Simulation summary

r2SCAN+rVV10 run on BeMgSiS4 (I-4) finished: crystal density = 2.28 g/cc, energy relative to competing phases = 56 meV atom⁻¹, E_coh per atom = 4.39 eV/atom
DFT (r2SCAN) run on Pt2Mo-type Ni2V(011) slab, outermost layer Ni, subsurface V finished: surface energy per unit area = 3.11 J/m2